Simulation summary

PBE run on indium gallium aluminum phosphide In3Ga2AlP6 in Cm finished: unit cell volume (Z = 2) = 564.9 Å³
r²SCAN run on NaTl2AgF6 in R3 finished: cell volume V (hexagonal axes) = 508.5 Å³, number of atoms in the cell = 30